DFT results

Q: What does r²SCAN give for MnCo3C in Pm-3m?
A: The 3d-projected electron count per Mn site in the occupied bands is 5.6, the centre of gravity of the occupied Mn 3d states with respect to the Fermi energy is -2.32 eV, the 3d-projected electron count per Co site in the occupied bands is 7.7, the centre of gravity of the occupied Co 3d states with respect to the Fermi energy is -2.09 eV, the 2p-projected electron count per C site in the occupied bands is 3.5 and the centre of gravity of the occupied C 2p states with respect to the Fermi energy is -5.59 eV.

Task: estimate the r²SCAN result for cubic Be₅Co in F4̄3m.
Answer: EFG V_zz (Co) 0.00 ×10²¹ V/m²

Q: What does r²SCAN give for orthorhombic Mg₅BaGe₂ in Immm?
A: The interband ε_2 at 3 eV is 19 and the interband ε_2 at 5 eV is 3.8.

Q: What does r2SCAN+rVV10 give for HgI₂(001) [P4₂/nmc] on BiNbO₄(100) [Pnna]?
A: The work of separation is 0.227 J m-2, the shortest film–substrate distance is 3.17 Å and the interface dipole is -0.0988 eV.